Task: estimate the the RPA on a reaction (on r2SCAN's orbitals) result for cubic BaNbO3 (reaction: release_O2).
Answer: RPA O2 release energy 9.58 eV per molecule

Q: What does DFT-r2SCAN give for Eu2O2S (P-3m1)?
A: The electric field gradient Vzz at O is -0.85 ×10²¹ V/m², the asymmetry parameter η of the O EFG tensor is 0.00, the magnitude of the O quadrupole coupling constant is 0.528 MHz, the O NQR frequency ν_NQR (highest line) is 0.158 MHz, the electric field gradient Vzz at S is 3.35 ×10²¹ V/m² and the asymmetry parameter η of the S EFG tensor is 0.00.

Q: What does r2SCAN+rVV10 give for La6Te3SeS2 (C2/m) (remark: metallic, and in good metals electrons carry most of the heat)?
A: The bulk-to-shear modulus ratio is 2.04, the longitudinal sound velocity is 4.26 km/s, the sound velocity vT (shear mode) is 2.32 km/s, the average sound velocity is 2.59 km/s, the Debye temperature θD is 248 K and the κL,min is 0.51 W/m·K.

Task: estimate the r2SCAN+rVV10 result for InMo3S3 (P63/m).
Answer: total magnetic moment per atom 0.00 μB per atom

Task: estimate the r2SCAN+rVV10 result for C8H6Cl2LiN2O5 (P-1).
Answer: E above hull 311 meV atom⁻¹, E_coh per atom 4.86 eV atom⁻¹ and calculated density 1.72 g/cm3

Q: What does r2SCAN+rVV10 give for a film of hexagonal PbI2(0001) [4H polytype] on cubic Si(111)?
A: The minimum atom–atom distance between film and substrate is 2.80 Å.

Task: estimate the DFT-r2SCAN result for YSc2MgN (P4/mmm).
Answer: bare plasma frequency ωpl 2.00 eV, root-mean-square Fermi velocity 1.96 ×10⁵ m/s, resistivity–mean free path product (ρλ) 27.2 ×10⁻¹⁶ Ω m², lowest free-carrier plasma energy 1.86 eV, max. plasma freq. 2.07 eV and resistivity × MFP along the best axis 25.4 ×10⁻¹⁶ Ω m²

Task: estimate the DFT-r2SCAN result for V12Co (R-3m).
Answer: N(EF) 0.81 per eV per atom

Task: estimate the DFT-r2SCAN result for ZrVNi (Imma).
Answer: NN V–V separation 2.43 Å, V–Ni nearest-neighbor distance 2.55 Å and Zr–Ni nearest-neighbor distance 2.89 Å

Experiment gives unstrained MgCu2SiS4 (orthorhombic, Pmn21) a band gap of 3.2 eV.
Q: What does DFT-HSE06 give for wurtzite-stannite MgCu2SiS4 ((001)-plane biaxial strain: +0.5%)?
A: The theoretical Eg^dir is 3.075 eV.

Q: What does DFT-r2SCAN give for Rh2PtZn3 (P4/mmm)?
A: The electric field gradient Vzz at Rh is 0.85 ×10²¹ V/m² and the asymmetry parameter η of the Rh EFG tensor is 0.00.

Task: estimate the DFT (LDA) result for HfNi2Si2 (I4/mmm) (under 10 GPa pressure).
Answer: N(E) within ~0.2 eV of EF 0.506 states/eV per atom

Task: estimate the DD-RSH-CAM result for Bi_Mg in Bi2Mg4O9 (P-3c1) (crystallographic site 4d, x/a = 1/3, y/b = 2/3, z/c = 0.02) (remark: further charges may be stable).
Answer: trap level Et − Ev (+2/+3) 2.30 eV, trap depth Ec − Et (+2/+3) 1.70 eV, trap level Et − Ev (+1/+2) 2.41 eV, trap depth Ec − Et (+1/+2) 1.59 eV, trap level Et − Ev (0/+1) 3.96 eV and trap depth Ec − Et (0/+1) 0.04 eV

Task: estimate the DFT-r2SCAN result for Gd3AcV4O16 (C222).
Answer: electron effective mass m* 1.30 mₑ

Task: estimate the r2SCAN+rVV10 shifted to the HSE06 gap result for RbInI3 (P-1).
Answer: absorption threshold for vertical transitions at α = 1 μm⁻¹ 2.95 eV, theoretical energy difference ΔE (absorption onset minus band gap) 0.02 eV, absorption threshold for vertical transitions at α = 10 μm⁻¹ 3.30 eV, absorption coefficient at 589 nm from direct transitions 0.00 per μm and ideal PCE at 0.5 μm absorber thickness (direct transitions only) 5.1 %

Task: estimate the DFT-r2SCAN result for La2MgRu2 (C2/c).
Answer: real part of the dielectric function at 633 nm 5.0 and ε2 at 633 nm 23

Q: What does DFT-HSE06 give for BaMn2Sn2 (I4/mmm) (remark: without LO-TO splitting)?
A: The highest-frequency Γ mode without LO–TO splitting is 187 1/cm.

Q: What does DFT-HSE06 give for the (01-12) facet of LiRuF6 (R-3) (outermost layer F, subsurface 2 F, from the bulk band edges)?
A: The E_vac − E_VBM is 10.58 eV.

Q: What does DFT-r2SCAN give for Pd6CuAl5 (Immm)?
A: The resistivity × MFP, worst axis is 10.1 ×10⁻¹⁶ Ω m².

Task: estimate the DFT-r2SCAN result for Rb3NdAc2O6 (C2/m).
Answer: electron occupation of the 4p subshell per rubidium atom 5.9, rubidium 4p band centre (filled states only, valence band top at zero) -10.18 eV, electron occupation of the 5d subshell per neodymium atom 1.3, neodymium 5d band centre (filled states only, valence band top at zero) -1.45 eV, electron occupation of the 6d subshell per actinium atom 1.2 and actinium 6d band centre (filled states only, valence band top at zero) -1.45 eV

Task: estimate the DFT-HSE06 result for Ba2RuPbS6 (P4/mmm).
Answer: N(E) within ~0.2 eV of EF 0.173 states/eV per atom, near-EF spin polarization -49.02 % and largest local magnetic moment (spin contribution) 2.173 μB

Q: What does DFT-r2SCAN give for YIrSi2 (Cmcm)?
A: The reflectance at a wavelength of 450 nm is 42 %, the reflectance at a wavelength of 550 nm is 54 %, the reflectance at a wavelength of 633 nm is 55 % and the reflectance at a wavelength of 650 nm is 55 %.

Task: estimate the DFT-HSE06 result for electrons in Cs2NaTbCl6 (Fm-3m).
Answer: thermopower at 300 K for a doping level of 1e+18 cm⁻³ -646 μV K⁻¹, thermopower at 300 K for a doping level of 1e+19 cm⁻³ -448 μV K⁻¹, thermopower at 300 K for a doping level of 1e+20 cm⁻³ -255 μV K⁻¹ and thermopower at 300 K for a doping level of 1e+21 cm⁻³ -100 μV K⁻¹

Task: estimate the DFT-PBEsol result for RbKCa2As2 (P4mm).
Answer: lowest Γ-point phonon frequency excluding acoustic modes (imaginary reported as negative) 46.47 1/cm, mean clamped-ion dielectric constant 5.959 and n∞ (orientational average) 2.441

Task: estimate the r2SCAN+SOC result for hole transport in La2Ag2O2SeS (P4mm).
Answer: thermopower at 900 K for a doping level of 1e+18 cm⁻³ 688 μV K⁻¹, thermopower at 900 K for a doping level of 1e+19 cm⁻³ 491 μV K⁻¹, thermopower at 900 K for a doping level of 1e+20 cm⁻³ 298 μV K⁻¹ and thermopower at 900 K for a doping level of 1e+21 cm⁻³ 131 μV K⁻¹

Task: estimate the HSEsol result for the (10-10) facet of BaCu2Al (P63/mmc) (film 3.7 angstroms in thickness) (remark: doubtful).
Answer: N(E) within ~0.2 eV of EF 0.707 states/eV per atom

Q: What does DD-r2SCANH with spin-orbit coupling give for MgGa2SiN4 (I-42m)?
A: The Eg^dir − Eg (DD-r2SCANH) is 0.18 eV.

Q: What does DFT-r2SCAN give for Ba6MgAg3 (P21/m)?
A: The volume per atom is 45.3 Å³/atom.

Q: What does r2SCAN+rVV10 give for a film of rhombohedral CuGaO2(01-12) on cubic GeTe(100)?
A: The interfacial work of separation is 0.572 J m-2, the minimum atom–atom distance between film and substrate is 3.00 Å and the interfacial dipole is 0.438 eV.

Q: What does DFT-r2SCAN give for RbBa2ReN4 (Pmn21)?
A: The E above hull is 24 meV atom⁻¹, the E_coh per atom is 4.80 eV atom⁻¹, the calculated density is 6.10 g/cm3 and the formation enthalpy with spin-orbit coupling is -0.849 eV atom⁻¹.

Task: estimate the DFT-r2SCAN result for ErMnIr4 (F-43m) (remark: not the ground state).
Answer: theoretical energy gap 0.00 eV

Task: estimate the HSE06+SOC result for hole transport in SrAl2Ge2 (P-3m1).
Answer: thermopower at 900 K for a doping level of 1e+18 cm⁻³ -84 μV K⁻¹, thermopower at 900 K for a doping level of 1e+19 cm⁻³ -78 μV K⁻¹, thermopower at 900 K for a doping level of 1e+20 cm⁻³ -2 μV K⁻¹ and thermopower at 900 K for a doping level of 1e+21 cm⁻³ 77 μV K⁻¹